Simulation summary

| crystal | symmetry | theory | mean distance from Cl to its nearest neighbour [Å] |
|---|---|---|---|
| monoclinic RbTaSCl₄ | C2 | PBEsol | 2.362 |